Simulation summary

1. AlAu6Zr (space group No. 123): MGGAC electronic DOS in a window of about ±0.2 eV centered on the Fermi energy 0.539 states/eV per atom
2. NbSi (space group Pm-3m): r2SCAN+rVV10 electronic DOS in a window of about ±0.2 eV centered on the Fermi energy 0.757 states/eV per atom, mean Fermi velocity ⟨v_F⟩ 4.923 10⁵ m/s
3. CuCoHfSi2 (space group No. 119), lattice parameters set to HfRhCuSi2 values: AM05 electronic DOS in a window of about ±0.2 eV centered on the Fermi energy 0.664 states/eV per atom
4. D019 Fe3Ga (space group P63/mmc): PBEsol (remark: doubtful) electronic DOS in a window of about ±0.2 eV centered on the Fermi energy 0.759 states/eV per atom, spin polarization P close to the Fermi level 8.77 %
5. Bi4Sn2ZnHg (space group No. 82): HSE06 electronic DOS in a window of about ±0.2 eV centered on the Fermi energy 0.051 states/eV per atom
6. Pt3Nb (space group No. 123): PBEsol electronic DOS in a window of about ±0.2 eV centered on the Fermi energy 0.802 states/eV per atom, mean Fermi velocity ⟨v_F⟩ 5.411 10⁵ m/s, shear modulus (VRH average) 103.8 GPa, polycrystalline Young's modulus (Hill) 275.5 GPa, stiffness matrix element C11 439.8 GPa, stiffness matrix element C12 142.3 GPa
7. NiO (space group Fm-3m), +0.8% biaxial strain in the (001) plane: revTPSS (remark: not the ground state) electronic DOS in a window of about ±0.2 eV centered on the Fermi energy 0.195 states/eV per atom, mean Fermi velocity ⟨v_F⟩ 2.245 10⁵ m/s, spin polarization P close to the Fermi level 36.01 %, maximum spin magnetic moment on a single atom 1.635 μB, strain energy per atom 1.225 meV atom⁻¹, direction-averaged in-plane stress σ_ip (positive for tension) 3.058 GPa [measured: unstrained NiO (Fm-3m): ordered moment = 1.81 μB (single crystal, for Ni, spin moment gS, neutron diffraction)]
8. Ti2Ni2Zn3 (space group R-3m), (10-11) surface, 10.7 Å film: r2SCAN electronic DOS in a window of about ±0.2 eV centered on the Fermi energy 0.577 states/eV per atom
9. InTm2 (space group No. 194): HISS (remark: doubtful: the cells may be in different spin or electronic states, so their differences needn't come from the stated change) electronic DOS in a window of about ±0.2 eV centered on the Fermi energy 0.527 states/eV per atom, spin polarization P close to the Fermi level -29.37 %, maximum spin magnetic moment on a single atom 1.135 μB
10. copper silver sulfide (AgCuS) (space group No. 194), lattice parameters set to NaCuS values: PBEsol electronic DOS in a window of about ±0.2 eV centered on the Fermi energy 0.085 states/eV per atom
11. AlNi7 (space group No. 139), +1.5% equibiaxial strain in (100): HSE06 electronic DOS in a window of about ±0.2 eV centered on the Fermi energy 0.285 states/eV per atom, spin polarization P close to the Fermi level -11.43 %, maximum spin magnetic moment on a single atom 0.991 μB
12. CaNiN (space group P4/mmm), +0.8% uniaxial strain along [001]: mTASK electronic DOS in a window of about ±0.2 eV centered on the Fermi energy 0.453 states/eV per atom, mean Fermi velocity ⟨v_F⟩ 5.112 10⁵ m/s
13. BiInS2 (space group No. 15): HSE06 electronic DOS in a window of about ±0.2 eV centered on the Fermi energy 0.133 states/eV per atom
14. MAX-phase GaTi2N, lattice parameters set to Ti2AlN values: PBEsol electronic DOS in a window of about ±0.2 eV centered on the Fermi energy 0.408 states/eV per atom
15. NiAgFe (space group No. 107): PBEsol electronic DOS in a window of about ±0.2 eV centered on the Fermi energy 0.968 states/eV per atom, mean Fermi velocity ⟨v_F⟩ 3.038 10⁵ m/s, spin polarization P close to the Fermi level -67.40 %, shear modulus (VRH average) 60.60 GPa, polycrystalline Young's modulus (Hill) 161.7 GPa, stiffness matrix element C11 253.0 GPa
16. FeZr3N (space group No. 63): r2SCAN electronic DOS in a window of about ±0.2 eV centered on the Fermi energy 0.597 states/eV per atom
17. Pt2SnSe6 (space group No. 164), under an applied pressure of 8 GPa: WC electronic DOS in a window of about ±0.2 eV centered on the Fermi energy 0.227 states/eV per atom
18. AuIr3Y4 (space group No. 123), +1% strain applied along the [100] axis: BLYP (remark: doubtful) electronic DOS in a window of about ±0.2 eV centered on the Fermi energy 0.481 states/eV per atom
19. C3Ge3Si2 (space group No. 160): vdW-DF electronic DOS in a window of about ±0.2 eV centered on the Fermi energy 0.177 states/eV per atom
20. RhCa3Sr (space group No. 221): r2SCAN electronic DOS in a window of about ±0.2 eV centered on the Fermi energy 0.814 states/eV per atom, directionally averaged bare plasma frequency 3.726 eV, ρ × λ (directional average) 18.58 10⁻¹⁶ Ω m²
21. Ga4Y (space group No. 74): rMS-RPBEl (remark: doubtful) electronic DOS in a window of about ±0.2 eV centered on the Fermi energy 0.309 states/eV per atom
22. ZnMoNb2 (space group No. 123), -1.5% strain applied along the [110] axis: HSE06 electronic DOS in a window of about ±0.2 eV centered on the Fermi energy 0.307 states/eV per atom, strain energy per atom 2.512 meV atom⁻¹, uniaxial tensile stress (negative in compression) -3.426 GPa
23. Cu5Ni2Pt (space group No. 139): r2SCAN electronic DOS in a window of about ±0.2 eV centered on the Fermi energy 0.659 states/eV per atom, shear modulus (VRH average) 63.94 GPa, polycrystalline Young's modulus (Hill) 172.6 GPa, stiffness matrix element C11 244.7 GPa, stiffness matrix element C12 157.8 GPa, stiffness matrix element C13 173.3 GPa
24. LaRuAsO (space group P4/nmm): v2-sregTM electronic DOS in a window of about ±0.2 eV centered on the Fermi energy 0.276 states/eV per atom
25. Ni4YP2 (space group No. 136), (001) surface, 5.3 Å thick film: MVS electronic DOS in a window of about ±0.2 eV centered on the Fermi energy 0.904 states/eV per atom
26. SnCu2Te3 (space group No. 44), under an applied pressure of 6 GPa: optB86b-vdW electronic DOS in a window of about ±0.2 eV centered on the Fermi energy 0.098 states/eV per atom
27. InPt2Zn (space group No. 25), +0.5% equibiaxial strain in (010): LDA (VWN) electronic DOS in a window of about ±0.2 eV centered on the Fermi energy 0.276 states/eV per atom, mean Fermi velocity ⟨v_F⟩ 10.31 10⁵ m/s
28. GaLu4Zn3 (space group No. 123), lattice parameters set to Mg3Lu4Ga values: r2SCAN electronic DOS in a window of about ±0.2 eV centered on the Fermi energy 0.600 states/eV per atom
29. Al2In2AsN3 (space group No. 156): rev-vdW-DF2 electronic DOS in a window of about ±0.2 eV centered on the Fermi energy 0.171 states/eV per atom
30. V2W (space group No. 227): PBEsol electronic DOS in a window of about ±0.2 eV centered on the Fermi energy 0.543 states/eV per atom, shear modulus (VRH average) 100.4 GPa, polycrystalline Young's modulus (Hill) 265.7 GPa, stiffness matrix element C11 393.4 GPa, stiffness matrix element C12 179.4 GPa, stiffness matrix element C44 96.22 GPa
31. Ta5Mo (space group C2/m), (100) surface, 19.6 Å film: LDA electronic DOS in a window of about ±0.2 eV centered on the Fermi energy 1.037 states/eV per atom
32. Al3CuSc3Ge2 (space group No. 189): TASK (remark: doubtful) electronic DOS in a window of about ±0.2 eV centered on the Fermi energy 0.444 states/eV per atom